Simulation summary

A Nb(Hf) center in Ag₂HfF₆ (P6̄2m) was studied in r2SCAN with HSE06 band edges (remark: further charges may be stable), where its no-phonon line energy for hole trapping by the defect in charge state 0 equals 3.16 eV, its lattice reorganization energy λ (h⁺ capture, initial q = 0) equals 1.76 eV, its average phonon energy for hole capture in charge state 0 equals 33 meV and its lower limit of the Huang-Rhys parameter for hole capture at q = 0 equals 53.1. Within r2SCAN+rVV10 with HSE06 band edges, Ga on Se's site in CaGa2Se4 (I422) (remark: further charges may be stable) is found to have a no-phonon line energy for hole trapping by the defect in charge state 0 of 1.58 eV, a lattice reorganization energy λ (h⁺ capture, initial q = 0) of 0.75 eV, an average phonon energy for hole capture in charge state 0 of 15 meV, a lower limit of the Huang-Rhys parameter for hole capture at q = 0 of 51.8, a classical barrier height Eb for nonradiative h⁺ capture at q = 0 of 0.23 eV and a PL peak position for radiative hole capture by the 0 charge state of 0.82 eV. A S(Ge) center in olivine-type Mg₂GeS₄ was studied in r2SCAN with HSE06 band edges, where its ZPL energy for electron capture by the +2 charge state equals 1.94 eV, its relaxation energy E_rel (electron capture, initial charge +2) equals 1.00 eV, its mean phonon energy of the q → q − 1 electron-capture transition with q = +2 equals 38 meV, its lower bound on the Huang–Rhys factor S for electron capture in charge state +2 equals 26.4, its classical ΔEb for nonradiative electron capture at charge +2 equals 0.22 eV and its Eem (radiative e⁻ capture, initial charge +2) equals 0.94 eV. An O(As) center in SrCaMgSbAs (Cmc2₁) was studied in r2SCAN+rVV10 with HSE06 band edges, where its no-phonon line energy for hole trapping by the defect in charge state 0 equals 1.11 eV, its lattice reorganization energy λ (h⁺ capture, initial q = 0) equals 0.42 eV, its average phonon energy for hole capture in charge state 0 equals 29 meV, its lower limit of the Huang-Rhys parameter for hole capture at q = 0 equals 14.6, its classical barrier height Eb for nonradiative h⁺ capture at q = 0 equals 0.28 eV and its PL peak position for radiative hole capture by the 0 charge state equals 0.69 eV. A Nb(Mo) center in Y₆MoO₁₂ (R3̄) was studied in r2SCAN with HSE06 band edges, where its ZPL energy for electron capture by the 0 charge state equals 2.73 eV, its relaxation energy E_rel (electron capture, initial charge 0) equals 1.18 eV, its mean phonon energy of the q → q − 1 electron-capture transition with q = 0 equals 52 meV, its lower bound on the Huang–Rhys factor S for electron capture in charge state 0 equals 22.6, its classical ΔEb for nonradiative electron capture at charge 0 equals 0.51 eV and its Eem (radiative e⁻ capture, initial charge 0) equals 1.55 eV. Within r2SCAN with HSE06 band edges, a P(Si) center in Mg₂SiO₄ (Cmc2₁) is found to have a no-phonon line energy for hole trapping by the defect in charge state -1 of 4.33 eV, a lattice reorganization energy λ (h⁺ capture, initial q = -1) of 1.89 eV, an average phonon energy for hole capture in charge state -1 of 69 meV, a lower limit of the Huang-Rhys parameter for hole capture at q = -1 of 27.5 and a PL peak position for radiative hole capture by the -1 charge state of 2.44 eV. Within r2SCAN with HSE06 band edges, a V(O) center in MgSb₂O₄ (P4₂/mbc) (site 8h at 0.13 0.4 0) (remark: further charges may be stable) is found to have a no-phonon line energy for hole trapping by the defect in charge state +1 of 1.90 eV, a lattice reorganization energy λ (h⁺ capture, initial q = +1) of 1.54 eV, an average phonon energy for hole capture in charge state +1 of 27 meV, a lower limit of the Huang-Rhys parameter for hole capture at q = +1 of 57.1 and a classical barrier height Eb for nonradiative h⁺ capture at q = +1 of 0.02 eV. Within r2SCAN+rVV10 with HSE06 band edges, a B(Si) center in orthorhombic antiperovskite Sr₃SiO is found to have a no-phonon line energy for hole trapping by the defect in charge state -1 of 0.37 eV, a lattice reorganization energy λ (h⁺ capture, initial q = -1) of 0.21 eV, an average phonon energy for hole capture in charge state -1 of 25 meV, a lower limit of the Huang-Rhys parameter for hole capture at q = -1 of 8.4 and a classical barrier height Eb for nonradiative h⁺ capture at q = -1 of 0.03 eV.